Computed values

Q: What does r2SCAN give for YSc2Rh (Pnma)?
A: The density is 5.03 g/cm³, the energy above competing phases is 23 meV/atom, the cohesive energy is 4.93 eV/atom and the states at Fermi level is 0.93 per eV per atom.

Task: estimate the PBEsol result for gold aluminum indium sulfide (Au2AlInS4) (P2221).
Answer: density 6.283 g/cm³, mean distance to the nearest neighbour 2.350 Å, lattice constant a 5.750 Å, lattice constant b 11.04 Å, lattice constant c 5.529 Å and mean distance from the Al site to its 4 nearest neighbours 2.278 Å

Task: estimate the r2SCAN result for non-crystalline Ni60Hf31Ta9 (at.%) (remark: a learned potential made the glass).
Answer: density 12.277 g/cm³ and formation energy -0.332 eV/atom

Q: What does LDA give for the Sc-Ta-Mn compound ScTaMn4 (F-43m)?
A: The density is 9.77 g/cm³, the energy above competing phases is 15 meV/atom and the states at Fermi level is 1.25 per eV per atom.

Q: What does r2SCAN give for K2Na3B3 (P-3m1)?
A: The density is 1.05 g/cm³, the energy above competing phases is 297 meV/atom, the cohesive energy is 2.70 eV/atom and the states at Fermi level is 0.36 per eV per atom.

Q: What does PBEsol give for the Pa-Sn compound PaSn4 (I4/m)?
A: The density is 9.47 g/cm³, the energy above competing phases is 119 meV/atom and the states at Fermi level is 1.03 per eV per atom.

Task: estimate the r2SCAN result for UCr2Si2 (I4/mmm).
Answer: density 7.78 g/cm³

Q: What does r2SCAN+rVV10 give for VSb3S6 (P21/m)?
A: The density is 4.21 g/cm³, the energy above competing phases is 39 meV/atom and the cohesive energy is 3.70 eV/atom.

Q: What does r2SCAN give for YV5Co3 (Pmma)?
A: The density is 6.69 g/cm³, the energy above competing phases is 68 meV/atom, the cohesive energy is 4.71 eV/atom and the states at Fermi level is 0.64 per eV per atom.

Task: estimate the r2SCAN result for double perovskite La2MgMnO6.
Answer: density 6.45 g/cm³, energy above competing phases -75 meV/atom and cohesive energy 6.18 eV/atom

Q: What does r2SCAN+rVV10 give for magnesium mercury selenide (Mg3HgSe4) (Pmn21)?
A: The density is 4.58 g/cm³, the energy above competing phases is 26 meV/atom and the cohesive energy is 3.26 eV/atom.

Q: What does r2SCAN+rVV10 give for glassy In2O3-ZnO (molar ratio 65.3:34.7) (remark: a learned potential made the glass)?
A: The density is 6.77 g/cm³.